First-principles data

orthorhombic MgNiRhO4 (space group Imma, No. 74) by r2SCAN+U => magnetic moment 1.00 μB per formula unit
hexagonal TiBeB4 (space group P6/mmm, No. 191) by r²SCAN => magnetic moment 0.00 μB per formula unit
tetragonal Pr5As4S (space group I4/m, No. 87) by r²SCAN (remark: 4f moments left out) => magnetic moment 0.00 μB per formula unit
orthorhombic Ti6TlB11 (space group Cmmm, No. 65) by r²SCAN (remark: the magnetic order is undecided) => magnetic moment 0.21 μB per formula unit
C15 LuRh2 (space group Fd-3m, No. 227) by BEEF-vdW => magnetic moment 0.00 μB per formula unit
triclinic LiMnMoO4F (space group P-1, No. 2) by r²SCAN => magnetic moment 0.00 μB per formula unit
trigonal HgScIO6 (space group P312, No. 149) by r2SCAN+rVV10 => magnetic moment 0.00 μB per formula unit
monoclinic TlVF4 (space group C2/c, No. 15) by PBE+U (remark: another spin order may be lower) => magnetic moment 2.00 μB per formula unit
rhombohedral Li2BaMg2Si2 (space group R-3m, No. 166) by r²SCAN => magnetic moment 0.00 μB per formula unit
mcconnellite (CuCrO2) by r2SCAN+U => magnetic moment 0.00 μB per formula unit
HfNb15V15WO80 (space group Pm) by r²SCAN => magnetic moment 0.00 μB per formula unit
CrFe2P (space group I-4) by GGA-PBE (remark: another spin order may be lower) => magnetic moment 2.82 μB per formula unit
AcCuSn (space group P-6m2) by r²SCAN => magnetic moment 0.00 μB per formula unit
Ag3HfF7 (space group Cm) by r2SCAN+rVV10 => magnetic moment 0.00 μB per formula unit
tetragonal Zr2MnPt9 (space group P4/mmm, No. 123) by GGA-PBEsol (remark: another spin order may be lower) => magnetic moment 4.42 μB per formula unit
tetragonal HfSc2MnRu2 (space group I4/mmm, No. 139) by r²SCAN (remark: another spin order may be lower) => magnetic moment 2.90 μB per formula unit
2H-VSe2 (space group P63/mmc, No. 194) by LDA (VWN) (remark: other calculations of this phase find no net moment) => magnetic moment 0.70 μB per formula unit
Ba7In3O2 (space group Cmmm) by r²SCAN => magnetic moment 0.58 μB per formula unit
monoclinic Na15Lu15Cd2O32 (space group C2, No. 5) by HSE06 => magnetic moment 0.00 μB per formula unit
tetragonal Tl2Te2Br (space group I4/mmm, No. 139) by r2SCAN+rVV10 => magnetic moment 0.00 μB per formula unit
tetragonal NbVF6 (space group I4/mmm, No. 139) by LDA+U => magnetic moment 0.00 μB per formula unit
orthorhombic Ba2CdAs2 (space group Cmc21, No. 36) by r²SCAN => magnetic moment 0.00 μB per formula unit
monoclinic Au3CoNi2O6 (space group C2/m, No. 12) by r2SCAN+rVV10 (remark: not the ground state) => magnetic moment 2.08 μB per formula unit
InAs by r²SCAN => magnetic moment 0.00 μB per formula unit
Fe2PdB2 (space group P4/mbm) by HSE06 (remark: another spin order may be lower) => magnetic moment 5.92 μB per formula unit
monoclinic Gd2NiRuO6 (space group P21/c, No. 14) by r2SCAN+U => magnetic moment 0.00 μB per formula unit
tetragonal TbIr2Ge2 (space group P4/nmm, No. 129) by GGA-PBEsol (remark: another spin order may be lower) => magnetic moment 5.98 μB per formula unit
AgTa4S8 (space group Pm) by r2SCAN+rVV10 => magnetic moment 0.00 μB per formula unit
Fe2PtNi (space group Pmmm) by r2SCAN+rVV10 => magnetic moment 6.98 μB per formula unit
monoclinic Pb2CrF7 (space group P21/c, No. 14) by r2SCAN+U => magnetic moment 3.0 μB per formula unit
rhombohedral FeGa3O6 (space group R3m, No. 160) by r2SCAN+rVV10 => magnetic moment 0.00 μB per formula unit
hexagonal Be71Cd (space group P-62m, No. 189) by r²SCAN => magnetic moment 0.00 μB per formula unit